Simulation summary

When a tetragonal TiRhCu₂(100) slab (I4/mmm, no. 139) (thickness t = 5.3 Å) is calculated with PBEsol+DMFT, the electronic heat capacity coefficient γ is 11.224 mJ/(mol K²).